DFT-r2SCAN run on ordered CaZr0.25Ti0.75SiO5 (No. 2) finished: effective mass of holes at an angle of 16° to [110] = 2.6 mₑ, effective mass of holes at an angle of 6° to [101] = 5.2 mₑ, effective mass of holes at an angle of 24° to [1−10] = 17 mₑ
DFT-r2SCAN run on Al3Pt2MgCa2 (No. 8) finished: Pt 5d orbital occupancy per atom = 9.2, centroid of the occupied Pt 5d PDOS (EF = 0) = -3.85 eV, Al 3p orbital occupancy per atom = 2.6, centroid of the occupied Al 3p PDOS (EF = 0) = -2.77 eV
DFT-r2SCAN run on ZnNi14W (No. 123) finished: net magnetization = 0.41 Bohr magnetons per atom
DFT-r2SCAN run on TiZnCsOF5 (No. 74) finished: energy above the convex hull = 22 meV/atom, cohesive energy Ec = 4.74 eV/atom, ρ_calc = 4.27 g/cc
DFT-r2SCAN run on WCrCoCaSe6 (No. 2) finished: V/N = 22.7 Å3/atom
DFT-r2SCAN run on Sn2La2O7 (No. 227) finished: computed minimum direct band gap = 3.521 eV [observed: band gap = 4.5 eV (pyrochlore)]
DFT-r2SCAN run on AlInMgS4 (No. 82) finished: average vibrational frequency of the magnesium atoms = 253 1/cm, average vibrational frequency of the indium atoms = 125 1/cm, average vibrational frequency of the aluminum atoms = 336 1/cm, average vibrational frequency of the sulfur atoms = 248 1/cm
DFT-r2SCAN run on CuCoFe2N (No. 123) finished: avg. Bader charge (Fe) = 0.68 e, avg. Bader charge (Co) = 0.40 e, avg. Bader charge (Cu) = -0.26 e, avg. Bader charge (N) = -1.51 e
r²SCAN shifted to the HSE06 gap+SOC run on KFrAt2 (No. 166) finished: static refractive index n(0) = 1.85, electronic part of the relative permittivity (εel) = 3.42, refractive index at a wavelength of 589 nm = 1.93, optical anisotropy Δn in the long-wavelength limit = 0.014, refractive-index anisotropy at 589 nm = 0.019, V-number = 12
DFT-r2SCAN run on Zn5Rh2La (No. 71) finished: density of states within about 0.4 eV of the Fermi energy = 0.446 states/eV per atom
DFT-r2SCAN run on Sc2O2Se (No. 194) finished: frequency of the highest polar LO mode = 626 1/cm
r²SCAN+rVV10 with HSE06 band edges run on Bi2O5Te (No. 39), lead-on-bismuth substitution (PbBi), 4c site (0.38, 0.25, 0.48), most favorable growth conditions for this defect (remark: further charges may be stable) finished: formation energy ΔEf with the Fermi level at the center of the bandgap = 0.63 eV
DFT-r2SCAN run on Zn5Ag2Rh (No. 139) finished: Rh–Zn nearest-neighbor distance = 2.64 Å, nearest-neighbour Zn–Zn distance = 2.64 Å, Ag–Zn nearest-neighbor distance = 2.72 Å
G₀W₀@r²SCAN+U run on perovskite CrTlO3, start: r²SCAN+U finished: bandgap from one-shot GW on top of r2SCAN+U = 0.85 eV, minimum spin-conserving direct band gap (G0W0 on r2SCAN+U) = 0.97 eV, CBM exchange splitting (G0W0, r²SCAN+U starting point) = 0.00 eV, valence band edge spin splitting (G0W0 on r2SCAN+U) = 0.00 eV
DFT-r2SCAN run on AuIrLa2C (No. 123) finished: La 5d PDOS at EF (states/eV/La atom) = 0.51, La 4f PDOS at EF (states/eV/La atom) = 0.072, Ir 5d PDOS at EF (states/eV/Ir atom) = 0.27, Au 5d PDOS at EF (states/eV/Au atom) = 0.059, C 2p PDOS at EF (states/eV/C atom) = 0.095
r²SCAN+D3(BJ) run on Hf2S4BrCl3 (P1) finished: directionally averaged hole effective mass (harmonic mean) = 2.143 mₑ, Γ-point frequency of the computational cell's topmost phonon branch = 554.2 1/cm, energy relative to the composition-weighted average of HfS2Br2 and HfS2Cl2 in their P-1 forms = 1.801 meV/atom